Calculated properties

Calculations on RbRuF4 (Amm2) with r2SCAN, with faces that a learned potential relaxed and DFT didn't yield a formation energy of a 5 nm nanoparticle from MLIP-relaxed slabs (no DFT relaxation) of -2.230 eV atom⁻¹.